Simulation summary

Task: estimate the DFT (r2SCAN) result for orthorhombic Ni$_{7}$Mg$_{2}$P$_{4}$ (No. 31).
Answer: nearest-neighbour Ni–P distance 2.12 Å, nearest-neighbour Mg–P distance 2.72 Å and nearest-neighbour Mg–Ni distance 2.77 Å

Q: What does at 0 K, r2SCAN give for Na2Ga2GeS6 (Fdd2)?
A: The maximum clamped Pockels coefficient r^S is 1.42 pm/V, the largest clamped electro-optic figure of merit n³r/ε with ε along the field is 1.59 pm/V and the constant-strain EO figure of merit n³r in the most favorable direction is 12.2 pm/V.

Q: What does WC give for Ga2AlAs2Sb (P3m1)?
A: The heat of formation is -0.25 eV atom⁻¹.

Task: estimate the r2SCAN+U result for rhombohedral CoCrB$_{2}$O$_{6}$ (No. 148) (at a temperature of 300 K).
Answer: phonon frequency below which 50% of the heat is carried for a grain size of 100 nm 185 cm^-1 and phonon frequency below which 90% of the heat is carried for a grain size of 100 nm 332 cm^-1

Q: What does optB88-vdW give for triclinic ZnAlGa$_{2}$Fe$_{8}$ (No. 2) (remark: doubtful: it includes the strain energy of another functional's geometry)?
A: The heat of formation is -0.11 eV atom⁻¹.

Q: What does HSE06+D3 give for monoclinic Al$_{2}$S$_{2}$ClBr (No. 8) (+2.4% isotropic strain within the (010) plane)?
A: The wavenumber of the lowest-lying optical phonon at the Brillouin zone centre (negative if imaginary) is 49.06 cm^-1.

Task: estimate the DFT (r2SCAN) result for trigonal InPtRhLa (No. 164).
Answer: ε$_{2}$ at 3 eV excluding the intraband (Drude) term 10 and ε$_{2}$ at 5 eV excluding the intraband (Drude) term 8.2

Q: What does DFT (r2SCAN) give for YZnSn2 (P4/nmm)?
A: The Fermi-level DOS projected onto Y 4d orbitals (per eV per Y atom) is 0.62, the Fermi-level DOS projected onto Zn 3d orbitals (per eV per Zn atom) is 0.010, the Fermi-level DOS projected onto Sn 5s orbitals (per eV per Sn atom) is 0.040 and the Fermi-level DOS projected onto Sn 5p orbitals (per eV per Sn atom) is 0.35.

Q: What does r2SCAN+rVV10 give for monoclinic In$_{2}$CdI$_{2}$Cl$_{2}$ (No. 12)?
A: The electric field gradient (EFG) V$_{zz}$ at iodine nuclei is -20.9 ×10²¹ V/m², the η$_{Q}$(I) is 0.25, the magnitude of e²qQ/h at the I site is 348 MHz, the I NQR frequency ν$_{NQR}$ (highest line) is 103 MHz, the electric field gradient (EFG) V$_{zz}$ at chlorine nuclei is 5.77 ×10²¹ V/m² and the η$_{Q}$(Cl) is 0.11.

Q: What does DFT (r2SCAN) give for tetragonal Sc$_{3}$Te (No. 123)?
A: The N(E$_{F}$) is 0.89 per eV per atom.

Task: estimate the r2SCAN+SOC result for n-type carriers in triclinic SnCu$_{2}$BaSeS$_{3}$ (No. 1).
Answer: peak thermoelectric power factor per relaxation time at 300 K 2.3 ×10¹⁰ W/(m K² s), peak thermoelectric power factor per relaxation time at 600 K 6.1 ×10¹⁰ W/(m K² s) and peak thermoelectric power factor per relaxation time at 900 K 11 ×10¹⁰ W/(m K² s)

Task: estimate the r2SCAN+U result for triclinic WSrF$_{6}$ (No. 2) (remark: without LO-TO splitting).
Answer: highest optical phonon frequency at Γ 626 cm^-1